Computed values

HfTiInAl (P4mm, tetragonal) was studied in r2SCAN meta-GGA, where its N(E) within ~0.4 eV of EF equals 0.703 states/eV per atom.